AgC2N3 (Pnma) (-3% uniaxial strain along [001]) was studied in DFT-r2SCAN, where its lowest Γ-point phonon frequency excluding acoustic modes (imaginary reported as negative) equals -32.61 cm⁻¹, its orientationally averaged electronic relative permittivity εr,∞ equals 3.443 and its orientationally averaged refractive index in the long-wavelength limit equals 1.855. tetragonal RuPt intermetallic (P4/mmm, No. 123) was studied in DFT-r2SCAN, where its lowest Γ-point phonon frequency excluding acoustic modes (imaginary reported as negative) equals 154.8 cm⁻¹. monoclinic BeZn5SSe5 (Pm, No. 6) (at a pressure of 0.5 GPa) was studied in DFT-r2SCAN, where its lowest Γ-point phonon frequency excluding acoustic modes (imaginary reported as negative) equals 51.37 cm⁻¹, its orientationally averaged electronic relative permittivity εr,∞ equals 6.100 and its orientationally averaged refractive index in the long-wavelength limit equals 2.470. Within PET-OMAD-S (machine-learned potential), gamma-MoC (P-6m2, No. 187) is found to have a lowest Γ-point phonon frequency excluding acoustic modes (imaginary reported as negative) of 578.5 cm⁻¹.